Within OFR2, GaZn2YMg (I-4m2) is found to have a cell volume V (10 atoms) of 186.7 Å³. Heusler InMnCu2 was studied in B3LYP, where its cell volume V (Z = 4) equals 255.8 Å³. MoLiO2 (P-1) was studied in r²SCAN, where its unit-cell volume equals 146.9 Å³, its number of atoms in the cell equals 16 and its volume per atom equals 9.180 Å³. Within rSCAN, Cs2AuAs (Cmcm) is found to have a volume of the unit cell (Z = 4) of 594.1 Å³ and a volume per atom of 37.13 Å³. Cr3Ta4 (P6/mmm) was studied in r²SCAN, where its conventional cell volume (Z = 1) equals 107.4 Å³. C40 tungsten silicide was studied in GGA-PBE, where its conventional cell volume (9 atoms) equals 122.5 Å³. Within r²SCAN, Zn2HgMg2Te5 (I-4m2) is found to have a cell volume of 638.4 Å³ and a number of atoms in the cell of 20. Within SevenNet-l3i5 (machine-learned potential), Co6SiSb (P4/mmm) is found to have a unit cell volume (8 atoms) of 95.06 Å³. CuNb3 (Pm-3m) was studied in PET-OMat-S (machine-learned potential), where its cell volume (4 atoms) equals 67.50 Å³ and its volume per atom equals 16.88 Å³. Within r2SCAN+U, PuRbO3Cl (P21/m) is found to have a unit cell volume of 252.1 Å³ and a number of formula units Z of 2. Within PET-OMAD-S (machine-learned potential), Ga2NSb (Cm) is found to have a cell volume of 305.5 Å³, a number of atoms in the cell of 16 and a volume per atom of 19.10 Å³. Cd2Hf (Fd-3m) was studied in vdW-DF-C09, where its unit cell volume equals 485.5 Å³ and its number of atoms in the cell equals 24. Within GGA-PBEsol, Ga2Ag2SeTe3 (C2) is found to have a unit-cell volume of 453.9 Å³ and a number of atoms in the cell of 16. Within r²SCAN, Yb4BaO5 (I4/m) is found to have a cell volume (20 atoms) of 301.8 Å³. Within r²SCAN, strontium dichloride (SrCl2) (Pnnm) is found to have a unit-cell volume (Z = 2) of 201.1 Å³ and a volume per atom of 33.51 Å³. Within PET-OMat-S (machine-learned potential), TaSi4C5 (R3m) is found to have a volume of the unit cell (hexagonal axes, 30 atoms) of 337.2 Å³. Within GGA-PBEsol, Ru8VTa5Sc2 (I4/mmm) is found to have a volume of the conventional unit cell of 487.7 Å³ and a number of atoms in the cell of 32. Mg2CaH6 (P4/mmm) was studied in vdW-DF-C09, where its volume of the conventional unit cell (Z = 1) equals 105.9 Å³. Within EAM (force field), Al (Fm-3m) is found to have a volume of the unit cell of 65.55 Å³ and a number of atoms in the cell of 4. Li2HfMoO6 (R3) was studied in PET-OMAD-S (machine-learned potential), where its unit cell volume (hexagonal axes, Z = 3) equals 316.0 Å³ and its volume per atom equals 10.53 Å³. Within PET-OMat-S (machine-learned potential), Ni5Pt (P-3m1) is found to have a unit cell volume of 71.14 Å³, a number of formula units Z of 1 and a volume per atom of 11.86 Å³. Co4Fe3Ge (R-3m) was studied in r²SCAN, where its unit-cell volume (hexagonal axes) equals 277.2 Å³ and its number of atoms in the cell equals 24. FeNb3Zr2 (R-3m) was studied in GGA-PBEsol, where its volume of the conventional unit cell (hexagonal axes) equals 324.2 Å³, its number of atoms in the cell equals 18 and its volume per atom equals 18.01 Å³. LaAg2Al2 (I4/mmm) was studied in HSEsol, where its unit cell volume equals 210.3 Å³ and its number of atoms in the cell equals 10. Within r2SCAN+D3(BJ), C16H4F6P2Se2 (P-1) is found to have a unit-cell volume (30 atoms) of 380.2 Å³. Within HISS, Ti3Sn (Pm-3m) is found to have a unit cell volume of 71.01 Å³ and a number of atoms in the cell of 4. Within WC, ScAgIn2 (Fm-3m) is found to have a unit-cell volume of 329.3 Å³ and a number of formula units Z of 4. Within r²SCAN, SnIrTh (P-62m) is found to have a unit cell volume (9 atoms) of 204.6 Å³ and a volume per atom of 22.73 Å³. Within r2SCAN+D3(BJ), ZrSeS (P2/m) is found to have a volume of the conventional unit cell (Z = 2) of 145.2 Å³ and a volume per atom of 24.20 Å³. Within PET-OMAD-S+D3(BJ) (machine-learned potential), CdMgSSe (Pmn21) is found to have a volume of the conventional unit cell (8 atoms) of 195.6 Å³. W3Ti (C2/m) was studied in r²SCAN, where its conventional cell volume (8 atoms) equals 126.8 Å³ and its volume per atom equals 15.85 Å³. Lu3YS8 (P1) was studied in r²SCAN, where its unit cell volume equals 263.4 Å³ and its number of formula units Z equals 1.